Calculated properties

Within r2SCAN+rVV10, orthorhombic FrRaBi (Pnma, no. 62) is found to have an energy above hull of 0.0 meV/atom, a density of 6.89 g/cm³ and a formation energy with spin-orbit coupling of -0.830 eV/atom.
Si-site Co in orthorhombic Ba₅Si₂N₆ (P2₁2₁2₁, no. 19) (site 4a at 0.19 0.63 0.81) was studied in r2SCAN with HSE06 band edges (remark: further charges may be stable), where its emission width at 300 K (electron capture at charge +1) equals 0.44 eV.
Within r2SCAN + spin-orbit coupling, mobile electrons in tetragonal NdIrSi₃ (I4mm, no. 107) (remark: The undoped crystal's own electrons and holes change the coefficient by 10 μV/K or more up to 10²¹ per cm³ at 300 K, up to 10²¹ at 600 K and up to 10²¹ at 900 K, and the second set's often at heavier doping and lower temperature too. Those values, of which some even have their sign reversed, hang on the overlap, and on giving electrons and holes the same relaxation time. In the DFT code and without spin-orbit coupling, HSE06 gives these bands no gap) is found to have a Seebeck coefficient at 600 K (doping 1e+18 per cm³) of 4 μV/K, a Seebeck coefficient at 600 K (doping 1e+19 per cm³) of 4 μV/K, a Seebeck coefficient at 600 K (doping 1e+20 per cm³) of 3 μV/K and a Seebeck coefficient at 600 K (doping 1e+21 per cm³) of 2 μV/K.
triclinic C₂₈H₂₆N₄O₁₀S₂ (P-1, no. 2) was studied in r2SCAN+rVV10, where its formation energy equals -0.32 eV/atom.
V6MnAl (Pm-3) was studied in r²SCAN, where its interband ε2 (3 eV) equals 21 and its interband ε2 (5 eV) equals 9.3.
Interstitial Tb in TbSF (P4/nmm) was studied in HSE (remark: further charges may be stable; 4f levels left out), where its transition level above valence band (+3/+2) equals 1.96 eV, its transition level below conduction band (+3/+2) equals 0.21 eV, its transition level above valence band (+2/+1) equals 2.08 eV, its transition level below conduction band (+2/+1) equals 0.09 eV, its transition level above valence band (+1/0) equals 2.15 eV and its transition level below conduction band (+1/0) equals 0.02 eV.
tetragonal Y₂Pd₃CuGa₄ (P-4m2, no. 115) was studied in r²SCAN, where its resistivity times mean free path along worst axis equals 16.4 ×10⁻¹⁶ Ω m².
a monoclinic SrNb₂O₆(010) slab (C2/m, no. 12) (SrNb₂O₆-terminated, with SrNb₂O₆ beneath) was studied in r²SCAN, where its calculated gap at face equals 3.67 eV.
kyawthuite (BiSbO₄) (C2/c, no. 15) (at 300 K) was studied in r²SCAN, where its lattice thermal conductivity (a) equals 8.2 W/(m K), its lattice thermal conductivity (b) equals 6.9 W/(m K) and its lattice thermal conductivity (c) equals 9.2 W/(m K).
Within HSE06 + spin-orbit coupling, CdSe0.75Te0.25/MgS0.375Te0.625 on CdS0.4375Te0.5625(001) is found to have an electron barrier from the first layer into the second of 1.394 eV, a hole barrier from the first layer into the second of 0.240 eV, a calculated first layer's gap of 1.176 eV and a calculated second layer's gap of 2.810 eV.
orthorhombic BaCeCuSe₂S (Cmcm, no. 63) was studied in r2SCAN+rVV10, where its energy above hull equals 0.0 meV/atom, its cohesive energy equals 5.08 eV/atom and its density equals 5.70 g/cm³.
orthorhombic Fe₃Ni (Immm, no. 71) was studied in r²SCAN, where its width of hyperbolic range equals 0.00 eV and its mean interband ε2 from 800 to 2500 nm equals 24.
Within HSE06 + spin-orbit coupling, holes in rhombohedral K₃AuSe₂ (R-3c, no. 167) is found to have a Seebeck coefficient at 300 K (doping 1e+18 per cm³) of 721 μV/K, a Seebeck coefficient at 300 K (doping 1e+19 per cm³) of 523 μV/K, a Seebeck coefficient at 300 K (doping 1e+20 per cm³) of 324 μV/K and a Seebeck coefficient at 300 K (doping 1e+21 per cm³) of 124 μV/K.
rhombohedral Ti₂AuC (R-3m, no. 166) was studied in HSE, where its volume equals 13.7 Å³/atom.
cubic VCrMnRu (F-43m, no. 216) was studied in r²SCAN, where its colour CIELAB (L*) equals 81, its colour CIELAB (a*) equals -2, its colour CIELAB (b*) equals 1 and its colour CIELAB (C*) equals 2.
Within r²SCAN, pyrochlore La₂Hf₂O₇ is found to have a density of 7.95 g/cm³, an energy above competing phases of -69 meV/atom and a cohesive energy of 7.54 eV/atom. In the lab, it shows a density of 7.84 g/cm³ (pyrochlore).
tetragonal Sr₂MgPt₄Al₃ (P-4m2, no. 115) was studied in r²SCAN, where its permittivity at 633 nm (ε1) equals -10 and its permittivity at 633 nm (ε2) equals 15.
tetragonal MnCu₅As (P4/mmm, no. 123) (at 10 GPa) was studied in SCAN+rVV10, where its net magnetic moment equals 0.63 μB/atom.
Within r²SCAN, cubic BaSrInSbO₆ (F-43m, no. 216) is found to have a mean Bader charge (Ba) of 1.58 e, a mean Bader charge (Sr) of 1.65 e, a mean Bader charge (In) of 2.04 e, a mean Bader charge (Sb) of 3.09 e and a mean Bader charge (O) of -1.39 e.
Within r2SCAN with HSE06 band edges, Se on S's site in Cu3PSe3S (Cm) (in the growth that favours it most) is found to have a formation energy with Fermi level in mid gap of -0.04 eV.
Within r2SCAN+rVV10, rhombohedral InS (R3m, no. 160) (at 300 K) is found to have a lattice thermal conductivity of 11 W/(m K), an isotopically pure lattice thermal conductivity of 11 W/(m K), a lattice thermal conductivity in 100 nm grains of 5.9 W/(m K), a lattice thermal diffusivity of 7.8 mm²/s, an isochoric heat capacity of 1.45 MJ/(m³ K) and a heat capacity weighted anharmonic linewidth percent of frequency of 0.67.
SrLa4Te6 (Cmcm) was studied in r2SCAN+rVV10, where its plasma frequency equals 2.10 eV, its rms Fermi velocity equals 4.10 ×10⁵ m/s, its resistivity times mean free path equals 48.5 ×10⁻¹⁶ Ω m², its lowest plasma frequency equals 0.40 eV, its highest plasma frequency equals 2.62 eV and its resistivity times mean free path along best axis equals 31.3 ×10⁻¹⁶ Ω m².
Ag3Al (Pm-3m) was studied in MS-PBEl, where its density of states within about 0.2 eV of the Fermi level equals 0.292 states/eV per atom and its mean Fermi velocity equals 11.91 10⁵ m/s.
Within r2SCAN+rVV10 shifted to the HSE06 gap, trigonal RbPbInCl₆ (P-31c, no. 163) is found to have a refractive index at 589 nm (across c) of 1.81 and a refractive index at 589 nm (along c) of 1.76.
Within GGA-PBEsol, monoclinic TaCoRh (C2/m, no. 12) is found to have a volume of 13.6 Å³/atom.
Within r²SCAN, tetragonal LiRu₂B₂ (P4/mbm, no. 127) is found to have a states at the Fermi level per eV per atom of its element (Ru 4d) of 0.89 and a states at the Fermi level per eV per atom of its element (B 2p) of 0.068.
Within r²SCAN, SrPd4Ag8 (I4/mmm) is found to have a formation energy of -0.18 eV/atom.
hexagonal YPt₄In₄ (P6₃/mmc, no. 194) was studied in r²SCAN, where its states at the Fermi level per eV per atom of its element (Y 4d) equals 0.42, its states at the Fermi level per eV per atom of its element (Pt 5d) equals 0.21, its states at the Fermi level per eV per atom of its element (In 5s) equals 0.054 and its states at the Fermi level per eV per atom of its element (In 5p) equals 0.38.
Within r2SCAN shifted to the HSE06 gap, monoclinic BiVO₄ (C2/c, no. 15) is found to have an onset of direct absorption at 1 per μm of 4.52 eV, a calculated onset above band gap of 0.01 eV, an onset of direct absorption at 10 per μm of 4.65 eV, a direct absorption at 589 nm of 0.00 per μm and an efficiency of an ideal solar cell 0.5 μm thick by direct absorption of 0.0 %.
tetragonal Ca₂AuAg (P4/mmm, no. 123) was studied in HSE12s, where its volume equals 25.4 Å³/atom.
tetragonal PdCuSn₄ (P4/mmm, no. 123) (on the lattice of PdAgSn4) was studied in GGA-PBEsol, where its bulk modulus equals 58 GPa.
Within r²SCAN, orthorhombic Ca₂Pd₃Si₅ (Ibam, no. 72) is found to have a net magnetic moment of 0.00 μB/atom.